When Li4MnTaO6 [C2] is calculated with r²SCAN+U, the effective density of states in the valence band at 300 K is 6.7e+19 cm⁻³, the E(VB) − E(VB−1) in the spin channel of the valence-band maximum is 1.54 eV and the splitting between the highest spin-up and highest spin-down valence states is 1.82 eV.